DFT results

r2SCAN predicts that chalcopyrite AgGaS$_2$ ((100) biaxial strain, ε = +1.6%) has a hole conductivity effective mass (directional harmonic mean) of 0.523 m_0, a strain energy of 2.154 meV atom⁻¹ and a mean in-plane normal stress in the tension-positive convention of 1.023 GPa.
PBEsol predicts that HgSbSe2I (C2/m) has a hole conductivity effective mass (directional harmonic mean) of 0.455 m_0.
rev-vdW-DF2 gives tetragonal Ag$_2$WTe$_4$ (No. 121) a hole conductivity effective mass (directional harmonic mean) of 0.542 m_0.
mTASK gives an ultrathin sheet of rhombohedral TiSnPtS$_6$ (No. 146) (2 ML) a hole conductivity effective mass (directional harmonic mean) of 0.569 m_0.
PBEsol gives monoclinic ZnTa$_2$O$_6$ (No. 5) (remark: doubtful) a hole conductivity effective mass (directional harmonic mean) of 1.917 m_0.